{"compound": "Be2ZnCd2SSe4", "space_group": "Cm", "system": "Cm order with 67% unlike pairs", "method": "PBEsol", "total energy with respect to the Cm configuration with 42% unlike-atom pairs [meV atom⁻¹]": -5.970}
{"compound": "Pr2Br5", "space_group": "P21/m, monoclinic", "method": "r2SCAN+rVV10 and PBEsol", "low-frequency dielectric constant": 10}